fcc Cd by r2SCAN+rVV10 → conventional cell volume (4 atoms) 84.60 Å³
K3In2I5 [C2/m] by PET-MAD-S 1.6 (machine-learned potential) → volume of the conventional unit cell 873.0 Å³, number of atoms in the cell 20, volume per atom 43.65 Å³
monoclinic Cu2SiS3 [Cc] by r²SCAN → unit-cell volume (Z = 4) 418.1 Å³
PdSbO₄ [I4₁md, No. 109] by r²SCAN → cell volume V (24 atoms) 277.4 Å³, volume per atom 11.56 Å³
RuSbS [P2₁, No. 4] by HSE → volume of the conventional unit cell 217.2 Å³, number of atoms in the cell 12, volume per atom 18.10 Å³
Mg2SnO4 [Pbam] by r2SCAN+D3(BJ)-ATM → unit cell volume (Z = 2) 154.1 Å³, volume per atom 11.00 Å³
K₂AuNbO₄ [Amm2, No. 38] by r²SCAN → volume of the conventional unit cell 255.8 Å³, number of formula units Z 2, volume per atom 15.99 Å³
Cr₂RhP₂O₁₀ [P2₁/c, No. 14] by PBE+U → unit cell volume 352.2 Å³, number of formula units Z 2